LiTaO3 (C2/m) by r²SCAN => occupation n_5d per Ta atom 2.3, Ta 5d-band center vs. VBM (occupied states) -3.50 eV, occupation n_2p per O atom 5.0, O 2p-band center vs. VBM (occupied states) -2.11 eV
Co2Sc3Ge7 (#65) by r²SCAN => occupation n_4p per Ge atom 2.8, centroid of the occupied Ge 4p PDOS (EF = 0) -3.83 eV